Task: estimate the r2SCAN with HSE06's shift result for a-HfSiO$_{x}$N$_{y}$ (Hf:Si = 72:28, O:N = 89:11) (remark: a learned potential made the glass).
Answer: calculated Tauc gap energy E$_{T}$ 4.521 eV and index of refraction (n) for 633 nm light 2.007